Simulation summary

compound & symmetry & theory & first-neighbor distance r(H–O) [Å] & first-neighbor distance r(S–O) [Å] \\
\hline
(H$_3$O)HSO$_4$ & P2$_1$/c, #14 & r²SCAN+rVV10 & 1.00 & 1.45 \\